r2SCAN run on InAuLa (space group Imm2, No. 44) (remark: metallic, and in good metals electrons carry most of the heat) finished: B/G ratio = 2.25, compressional wave velocity = 3.46 km s⁻¹, sound velocity vT (shear mode) = 1.83 km s⁻¹, mean acoustic wave velocity = 2.04 km s⁻¹, Debye characteristic temperature = 206 K, κ_min = 0.45 W/m·K
HSE06 run on Os2B3 (space group P63/mmc), Mo substituting for Os, 1 in 16 (remark: doubtful) finished: substitution energy E_sub = -0.72 eV
r2SCAN run on beta-gallium(III) oxide, C-on-O substitution neighboring a F-on-O substitution (C_O–F_O) (remark: the host may rearrange around C_O–F_O(+3); the host may rearrange around C_O(+2)) finished: association energy (energy released on pairing) for C_O⁺² + F_O⁺¹ → (C_O-F_O)⁺³ = -0.33 eV
HSE06 run on MgAs₂Se₄ (space group R3̄m, No. 166) finished: calculated VBM–CBM gap = 1.14 eV
r2SCAN run on PdTa (space group P4/nmm, No. 129) finished: lightness (L*) = 79, color coordinate a* = -3, colour coordinate b* = -1, C* = 3
Stillinger-Weber (force field) run on ordered Cd₀.₂₅Hg₀.₂₅Zn₀.₅Se (space group R3m, No. 160) finished: G_VRH = 26.12 GPa, E_VRH = 68.38 GPa, C11 = 106.4 GPa, C12 = 44.79 GPa, C13 = 36.61 GPa, C33 = 91.34 GPa
r2SCAN run on PaNaKF₆ (space group P3̄, No. 147) finished: largest sphere-integrated spin magnetic moment = 0.81 Bohr magnetons
r2SCAN run on InRuY (space group P6̄2m, No. 189) finished: density of states at the Fermi level = 0.84 per eV per atom
r2SCAN run on BiAgOSe (space group P4/nmm, No. 129), +3% (110) biaxial strain finished: volume per atom = 19.9 Å3/atom
r2SCAN run on Co₂LaP (space group Cmmm, No. 65), (100)-layered antiferromagnetic order (remark: doubtful: it includes the strain energy of another functional's geometry) finished: relative energy (reference: run with ferromagnetic initial moments) = 6.99 meV per Co atom
MACE-MPA-0 (machine-learned potential) run on IrFeYSi₂ (space group I4̄m2, No. 119), +2% (001) biaxial strain finished: energy relative to the unstrained structure = 10.20 meV/atom, average in-plane normal stress (+ tensile, − compressive) = 4.969 GPa
r²SCAN+rVV10 run on Pm-3m VRh3(110) on P2/c Lu2WO6(001) (remark: this method failed a lab check: work of separation) finished: interfacial work of separation = 2.90 J m⁻²